First-principles data

Formula & Symmetry & Functional & Remark & Mean electron mass [m_e] \\
\hline
Fe3Br8 & C2/m & r2SCAN+U+rVV10 & - & 21.00 \\
ordered Cs0.5Rb0.5Se & #26 & optB88-vdW & - & 1.23 \\
Tl2Zn(SeO4)2·6H2O & #14 & r²SCAN & - & 1.20 \\
ordered ZnS0.25Se0.25Te0.5 & #156 & PBEsol+D3(BJ) & - & 0.13 \\
SrCa2IrO5 & #71 & r²SCAN & - & 0.96 \\
SrCa2ZnF8 & #10 & r²SCAN & - & 0.63 \\
ordered Sc0.75In0.25N & #15 & r²SCAN & - & 0.43 \\
NaAg2AlBr6 & #225 & MS-B86bl & - & 0.37 \\
KGdTa2O7 & #123 & r²SCAN & - & 0.55 \\
CsTlV2O6 & #15 & r²SCAN & - & 5.50 \\
LiH2I & Pmmn & PBEsol+D3(BJ) & doubtful & 0.77 \\
Pb2MgSnCl8 & #10 & r2SCAN+rVV10 & - & 0.91 \\
Na5ErMo4O16 & #88 & r²SCAN & - & 4.30 \\
LaAlIn2O6 & #148 & AM05 & - & 0.38 \\
BaZrN2 & P4/nmm & r²SCAN & - & 0.34 \\
CH7ClCuN2O6 & #62 & r2SCAN+rVV10 & - & 11.00 \\
Ba6Y2PtRu3O18 & #156 & r²SCAN & - & 3.50 \\
InICl2 & P-1 & r2SCAN+rVV10 & - & 1.80 \\
C7H16N2O4 & #4 & r2SCAN+rVV10 & - & 5.30 \\
BaYAgSe3 & #11 & r2SCAN+rVV10 & - & 0.47 \\
(NH4)2Nd2(CO3)(C2O4)3·2H2O & #2 & r2SCAN+rVV10 & - & 11.00 \\
Cs3(B12H12)Br & #166 & r²SCAN & - & 0.42 \\
Ba5Zr2N6 & #15 & r²SCAN & - & 0.64 \\
Tl2Cu2SnBr6 & C2/m & r2SCAN+rVV10 & - & 0.43 \\